Calculated properties

Tl2HgBr4 (C2/m) | AM05 (remark: doubtful: it relaxed to a cell whose proportions differ from the given one's by over 8%) | effective mass of electrons: 0.63 m0
Ag2HgSiTe3Se (Cm) | r²SCAN+rVV10 | effective mass of electrons: 0.17 m0
CeYSe3 (Cmcm) | r²SCAN+rVV10 | effective mass of electrons: 0.59 m0
Hf2Pt2GaSb (I-42d) | r²SCAN | effective mass of electrons: 0.85 m0
FeGeOSe (P212121) | r²SCAN | effective mass of electrons: 0.95 m0
Cd2HfSnO6 (R3) | PBEsol | effective mass of electrons: 0.26 m0
KNaAsH (P3m1) | HSE06 | effective mass of electrons: 0.23 m0
C18H12N2S2 (C2) | r²SCAN+D3(BJ) | effective mass of electrons: 2.80 m0
Na6Ge2S7 (C2/c) | r²SCAN | effective mass of electrons: 0.50 m0
CO2-III (Cmce) | PBEsol+D3 | effective mass of electrons: 1.54 m0
CH3N3O2S (P-1), uniaxial [001] strain of +2% | HSE06+D3 | effective mass of electrons: 5.50 m0
C12H12Ho2N2O16 (P-1) | r²SCAN+rVV10 | effective mass of electrons: 8.50 m0
ordered Cs1.5K0.5AgSb (Pm) | rMGGAC | effective mass of electrons: 0.51 m0
SrB12H12 (P31c) | r²SCAN | effective mass of electrons: 1.50 m0
La3Lu3Bi2O6 (Cm) | HSE06 (remark: doubtful) | effective mass of electrons: 2.20 m0
CPONCl2 (P21/c) | r²SCAN+rVV10 | effective mass of electrons: 3.80 m0